Simulation summary

1. CdMnSi [P4/nmm]: OFR2 magnetic moment per atom 0.00 Bohr magnetons per atom
2. Mn3Ge [No. 63]: DFT-r2SCAN (remark: the magnetic order is undecided) magnetic moment per atom 0.00 Bohr magnetons per atom [experimental value: Mn3Ge (D0_22, I4/mmm): saturation moment per atom = 0.23 μB (298 K, composition Mn3.4Ge)]
3. LaFeZnAl2 [P4/mmm]: DFT-r2SCAN magnetic moment per atom 0.00 Bohr magnetons per atom
4. Cs2OsBr5Cl [No. 107]: r²SCAN+rVV10 magnetic moment per atom 0.00 Bohr magnetons per atom
5. Mo [Im-3m]: optB86b-vdW magnetic moment per atom 0.00 Bohr magnetons per atom
6. Ag2Au3Sc5O10 [No. 63]: DFT-r2SCAN magnetic moment per atom 0.00 Bohr magnetons per atom
7. Rh2Co5RuNi4 [No. 8]: DFT-HSE06 magnetic moment per atom 1.42 Bohr magnetons per atom
8. Cd2Al4S7 [No. 42]: r²SCAN+rVV10 magnetic moment per atom 0.00 Bohr magnetons per atom
9. KCdCrF6 [No. 163]: r²SCAN+U magnetic moment per atom 0.33 Bohr magnetons per atom
10. WOI2 [No. 131]: r²SCAN+rVV10 (remark: the magnetic order is undecided) magnetic moment per atom 0.00 Bohr magnetons per atom
11. NpBi [Fm-3m]: WC magnetic moment per atom 1.99 Bohr magnetons per atom
12. ZnAlSbTe [No. 160]: DFT-r2SCAN magnetic moment per atom 0.00 Bohr magnetons per atom